Computed values

LaPt4In6 in I-42m, No. 121 was studied in r²SCAN, where its states at the Fermi level equals 0.18 per eV per atom.
Pd7Cu4Ga in P-3m1, No. 164 was studied in r²SCAN, where its states at the Fermi level equals 0.37 per eV per atom.
Within r²SCAN, LaY2Pd in Pnma, No. 62 is found to have a states at the Fermi level of 0.72 per eV per atom.
Within r²SCAN, Y2AgAl in P4/mmm, No. 123 is found to have a states at the Fermi level of 0.77 per eV per atom.
Within r²SCAN, YPd3As2 in C2/m, No. 12 is found to have a states at the Fermi level of 0.42 per eV per atom.
Within r²SCAN, Ba4PtAs in I4/mcm, No. 140 is found to have a states at the Fermi level of 0.56 per eV per atom.
Within r2SCAN+U, Ac3CuMn2O9 in P-3m1, No. 164 is found to have a states at the Fermi level of 0.058 per eV per atom.
Rh3AuAl4 in P4/mmm, No. 123 was studied in r²SCAN, where its states at the Fermi level equals 0.24 per eV per atom.
Within r²SCAN, HfPd8Al2 in Immm, No. 71 is found to have a states at the Fermi level of 0.33 per eV per atom.
Within r²SCAN, Ca2CoCu3Ge4 in P-4m2, No. 115 is found to have a states at the Fermi level of 0.37 per eV per atom.
antiperovskite Ce3AlC was studied in r²SCAN, where its states at the Fermi level equals 0.82 per eV per atom.
CaUSbO2 in I4mm, No. 107 was studied in r²SCAN, where its states at the Fermi level equals 0.30 per eV per atom.
Within r²SCAN, V3CrIr6 in P21/m, No. 11 is found to have a states at the Fermi level of 0.65 per eV per atom.
Within r²SCAN, Sc2Zr3Sb3 in P63/mcm, No. 193 is found to have a states at the Fermi level of 0.81 per eV per atom.
Within r²SCAN, Zr3FeGe2 in Pnma, No. 62 is found to have a states at the Fermi level of 0.45 per eV per atom.
Within r²SCAN, Fe4ZnAl in Cmcm, No. 63 is found to have a states at the Fermi level of 0.43 per eV per atom.
CaAu3Al7 in R-3c, No. 167 was studied in r²SCAN, where its states at the Fermi level equals 0.41 per eV per atom.
La4PtIn in F-43m, No. 216 was studied in r²SCAN, where its states at the Fermi level equals 0.96 per eV per atom.
Within r2SCAN+rVV10, Ba2AuBi3 in Pmm2, No. 25 is found to have a states at the Fermi level of 0.38 per eV per atom.
MnCu3Au12 in P4/mmm, No. 123 was studied in r²SCAN, where its states at the Fermi level equals 0.30 per eV per atom.
Within r2SCAN+rVV10, CsNpCuPo3 in Cmcm, No. 63 is found to have a states at the Fermi level of 0.37 per eV per atom.
Pt4Ga3Ge in Pm, No. 6 was studied in r²SCAN, where its states at the Fermi level equals 0.31 per eV per atom.
Within r²SCAN, In8Ga in I4/mmm is found to have a states at the Fermi level of 0.38 per eV per atom.
RaCe2EuO6 in Pmc21, No. 26 was studied in r²SCAN, where its states at the Fermi level equals 1.09 per eV per atom.
Within r²SCAN, Ti3Co20B6 in Fm-3m, No. 225 is found to have a states at the Fermi level of 0.58 per eV per atom.
Within r²SCAN, MgBe13 in Fm-3c is found to have a states at the Fermi level of 0.10 per eV per atom.
HfPdZn4 in P6/mmm was studied in r²SCAN, where its states at the Fermi level equals 0.26 per eV per atom.
Within r²SCAN, YRh2Ga3 in P6/mmm, No. 191 is found to have a states at the Fermi level of 0.57 per eV per atom.
Nb3Mo2Ir in Cmmm was studied in r²SCAN, where its states at the Fermi level equals 0.43 per eV per atom.
Within r²SCAN, MgGa6 in P4/nbm, No. 125 is found to have a states at the Fermi level of 0.31 per eV per atom.
Rh3SnB in I4/mcm was studied in r²SCAN, where its states at the Fermi level equals 0.27 per eV per atom.
Within r²SCAN, Sr5GeSi2 in I4/mcm is found to have a states at the Fermi level of 0.28 per eV per atom.